DFT results

Crystal	Space group	Case	Theory	Result
tetragonal ZrMnGe	I4/mmm, no. 139	+0.75% strain applied along the [001] axis	DFT (PBEsol)	magnetic moment per atom 0.59 Bohr magnetons per atom
orthorhombic WMo2Cr3	Cmmm, no. 65	-	DFT (r2SCAN)	DOS at the Fermi level 0.46 per eV per atom
ν-EuBO3	-	-	DFT (r2SCAN)	energy above the convex hull 35 meV per atom; cohesion energy 6.37 eV/atom; mass per unit volume 5.91 g/cm^3
tetragonal Hf5Fe4Co	P4/mmm, no. 123	-	DFT (r2SCAN)	Bader partial charge averaged over Hf sites 1.29 e; Bader partial charge averaged over Fe sites -1.30 e; Bader partial charge averaged over Co sites -1.26 e